First-principles data

PdMg [#62] was studied in LDA, where its magnetic moment equals 0.00 μB/formula unit.
Within PBEsol, VScH₆ [#123] (remark: the magnetic order is undecided) is found to have a magnetic moment per formula unit of 0.36 μB.
TaNiTe₂ [#53] was studied in r2SCAN, where its total magnetic moment equals 0.00 μB/formula unit.
Within HSE06, Al₄Ca₃O₉ [#35] is found to have a magnetic moment of 0.00 μB per formula unit.
Within r2SCAN+rVV10, C₈H₂₃Cl₂N₃V [#9] is found to have a total magnetic moment of 1.00 μB per formula unit.
Within rev-vdW-DF2, AgPH₂Se₂ [#12] is found to have a total magnetic moment per formula unit of 0.00 μB.
Y2Co5Si4 [Cmce] was studied in PBE, where its net moment equals 0.00 μB/formula unit.
RhLi₃Ge [#160] was studied in PBEsol, where its magnetic moment per formula unit equals 0.00 μB.